DFT results

Crystal; Symmetry; Theory; Calculated non-polar reference's band gap [eV]
KIO2F2; Pca21; DFT (r2SCAN); 0.26